Within r²SCAN, NbMn2Pt9 [P4/mmm, tetragonal] is found to have a μ0M of 0.63 T and a spin polarization at the Fermi level of 21 %.

Within HSE06 + spin-orbit coupling, BaLaAuTe2Se [Cmcm, orthorhombic] is found to have a σa/τ (undoped, 600 K) of 1.3e-05 ×10¹⁸ per Ω m s, a σa/τ (undoped, 900 K) of 0.0019 ×10¹⁸ per Ω m s, an intrinsic b-axis conductivity per unit relaxation time (σb/τ) at T = 600 K of 6.5e-06 ×10¹⁸ per Ω m s, an intrinsic b-axis conductivity per unit relaxation time (σb/τ) at T = 900 K of 0.0010 ×10¹⁸ per Ω m s, an intrinsic c-axis conductivity per unit relaxation time (σc/τ) at T = 600 K of 4.4e-06 ×10¹⁸ per Ω m s and an intrinsic c-axis conductivity per unit relaxation time (σc/τ) at T = 900 K of 0.00064 ×10¹⁸ per Ω m s.

CuPt3Sn4Te4 [P1, triclinic] was studied in rev-vdW-DF2, where its atomic volume equals 24 Å3/atom.

Within r²SCAN, V4Cr3Al [P4/mmm, tetragonal] is found to have a CIELAB lightness of 79, an a* (CIELAB colour) of -1, a CIELAB b* (+ yellow, − blue) of -4 and a CIE 1976 a,b chroma of 4.

Within r²SCAN, ThSi2-type yttrium disilicide is found to have a mean phonon frequency ⟨ω⟩ for Y atoms of 120 cm-1 and a mean phonon frequency ⟨ω⟩ for Si atoms of 261 cm-1.

The H interstitial (H_i) in barium calcium tungstate [I4/m, tetragonal] (at the defect's most favorable μ limit) was studied in r²SCAN with HSE06 band edges (remark: further charges may be stable), where its defect formation energy E^f for a mid-gap Fermi level equals 0.38 eV.

Within r²SCAN, Y2NiPt3Si4 [P-4m2] is found to have a DOS at the Fermi level (SOC included) of 0.48 per eV per atom and an E_coh (SOC) of 5.77 eV atom⁻¹.

Y3Pt2Al9 [Immm] was studied in r²SCAN, where its ε″ (interband, 0.5 eV) equals 40, its ε″ (interband, 0.75 eV) equals 26, its ε″ (interband, 1 eV) equals 27, its ε″ (interband, 1.25 eV) equals 27, its ε″ (interband, 1.5 eV) equals 26 and its ε″ (interband, 2 eV) equals 23.

Within r²SCAN, NdMn2Si2 [I4/mmm, tetragonal] is found to have an elastic tensor component C11 of 186 GPa, an elastic tensor component C12 of 40.4 GPa, an elastic tensor component C13 of 52.0 GPa, an elastic tensor component C33 of 163 GPa, an elastic tensor component C44 of 76.5 GPa and an elastic tensor component C66 of 65.3 GPa.

Within r²SCAN, ScPd5Ga [P4/mmm, tetragonal] is found to have a reflectivity for light of wavelength 450 nm of 60 %, a reflectivity for light of wavelength 550 nm of 57 %, a reflectivity for light of wavelength 633 nm of 54 % and a reflectivity for light of wavelength 650 nm of 53 %.

TiNb6Mn2 [C2/m] was studied in r²SCAN, where its d ln M/d ln V equals 1.95 and its B equals 125 GPa.

RbCuFe(PO4)2 [P2_1/c, monoclinic] was studied in r²SCAN+U, where its Bader volume averaged over Rb sites equals 24.5 Å^3, its Bader volume averaged over Cu sites equals 10.4 Å^3, its Bader volume averaged over Fe sites equals 7.7 Å^3, its Bader volume averaged over P sites equals 2.8 Å^3 and its Bader volume averaged over O sites equals 14.8 Å^3.

Ti3Si5Ge [C2, monoclinic] was studied in PET-MAD-S 1.6 (machine-learned potential), where its ΔHf equals -0.5 eV atom⁻¹.

CuSCN [P63mc] was studied in r²SCAN (remark: signs depend on the cell's orientation), where its electronic contribution to the electro-optic coefficient r33 equals 3.86 pm/V, its electronic contribution to the electro-optic coefficient r13 equals -1.84 pm/V and its electronic contribution to the electro-optic coefficient r51 equals -1.11 pm/V.

Ba5Sr4In4(001) surface [I4/m, tetragonal] (top layer Ba5Sr4In4, then Ba5Sr4In4) was studied in r²SCAN, where its work function φ equals 2.6 eV.

Within r²SCAN+rVV10, RbCdP [P-6m2] is found to have a formation energy relative to the convex hull of 22 meV atom⁻¹, an atomization energy per atom of 2.35 eV atom⁻¹ and a density of 4.28 g cm⁻³.

Sc2Rh2Zn [C2/c, monoclinic] was studied in r²SCAN, where its shear modulus of elasticity equals 30.4 GPa, its tensile modulus equals 83.7 GPa, its Poisson's ratio (μ) equals 0.38, its density equals 6.92 g cm⁻³, its B equals 112 GPa and its universal elastic anisotropy index equals 1.3.

Mg replacing Na (Mg_Na) (next to 8 Na) in ordered Na0.625Li0.375 [Im-3m, cubic] (sublattice concentration 1/20) was studied in r²SCAN (remark: doubtful), where its substitution energy E_sub equals 0.3 eV.

Within r²SCAN+U, Sr2LaWO6 [C2/m, monoclinic] is found to have a DOS effective mass md* of the conduction band of 2.2 m0, a conduction band effective density of states Nc at 300 K of 8.3e+19 cm⁻³, an energy of the next same-spin conduction band above the lowest conduction band of 0.14 eV, an effective mass of a hole (m*h) of 5.7 m0, a DOS effective mass m*_DOS (holes) of 7.2 m0 and a valence-band effective DOS at 300 K of 4.8e+20 cm⁻³.

Within r²SCAN+U+rVV10, Ni2SnRe2TeO14 [P3, trigonal] is found to have a site magnetic moment (max.) of 1.72 Bohr magnetons, a μ0M of 0.00 T and an energy of the lowest non-ferromagnetic order relative to the ferromagnetic state of -2 meV per magnetic atom.

Within HSE06, the neutral Ti vacancy (V_Ti) in Ti2WMoTe8 [P-6m2, hexagonal] (48-atom simulation cell) is found to have a near-Fermi-level density of states (DOS, window half-width ≈ 0.4 eV) of 0.136 states/eV per atom.

Within PET-OMat-S (machine-learned potential), RhCuGa2 [I-4m2, tetragonal] (in the CoCuGa2 lattice) is found to have a lowest Γ-point phonon frequency excluding acoustic modes (imaginary reported as negative) of 103.2 cm-1.

Within r²SCAN+rVV10 with HSE06 band edges, SrHCl(001) on LaSF(101), fit 3 is found to have a valence-band offset (SrHCl minus LaSF) of -0.926 eV and a conduction-band offset (SrHCl minus LaSF) of 1.76 eV.

Within r²SCAN, TiMn2B2 [I4/mmm] is found to have a CIELAB lightness of 80, an a* (CIELAB colour) of -2, a CIELAB b* (+ yellow, − blue) of 0.00 and a CIE 1976 a,b chroma of 2.

Within r²SCAN, Th3In2C(010) surface [Cmmm, orthorhombic] is found to have a surface energy of 0.9 J m⁻².

The (102) surface of Sr2CaO3 [Fddd] was studied in r²SCAN, where its surface energy equals 0.8 J m⁻².

A neutral Dy vacancy in Dy6Mn23 [Fm-3m] (Dy-rich) was studied in r²SCAN, where its unrelaxed E_form equals 3.19 eV and its ΔM_tot (excluding 4f moments) equals -2.7 Bohr magnetons.

Within r²SCAN, zinc-blende MgSe [F-43m] (+1.2% biaxial strain in the (111) plane) is found to have a lowest Γ-point phonon frequency excluding acoustic modes (imaginary reported as negative) of 265.6 cm-1, a mean clamped-ion dielectric constant of 4.240, a long-wavelength index of refraction (isotropic average) of 2.059 and a birefringence (ne − no) of -0.005. When unstrained MgSe (phase not stated) is measured, the refractive index is 2.44 (at 589 nm). When unstrained MgSe (rock-salt, Fm-3m) is measured, the electronic permittivity is 5.95.

Li replacing Mg (Li_Mg) in MgAl2SiN4 [I-42m, tetragonal] (at the defect's most favorable μ limit) was studied in r²SCAN with HSE06 band edges (remark: further charges may be stable), where its ΔEf(q = 0) with the Fermi energy at the VBM equals 1.94 eV and its ΔEf(q = -1) with the Fermi energy at the VBM equals 3.33 eV.

The Se vacancy (V_Se) in ordered Mg0.25Hg0.75Se [P-43m, cubic] was studied in HSE06 (remark: further charges may be stable), where its trap level Et − Ev (2+/+) equals 0.75 eV, its trap depth Ec − Et (2+/+) equals 0.01 eV, its trap level Et − Ev (+/0) equals 0.77 eV and its trap depth Ec − Et (+/0) equals 0.00 eV.

Within r²SCAN+U shifted to the HSE06 gap, Na2CoCl2F2 [C2/m, monoclinic] is found to have a n(589 nm) at 59° from the a axis of 1.57, a n at 589 nm along the indicatrix axis 29° from the crystallographic c axis of 1.63 and a refractive index for 589 nm light polarised parallel to the b-axis of 1.64.

15R-silicon carbide (temperature: 600 K) was studied in r²SCAN, where its median mean free path of heat carriers equals 130 nm, its median group velocity of heat-carrying phonons equals 7.0 km s⁻¹ and its median τ of heat-carrying phonons equals 17 ps.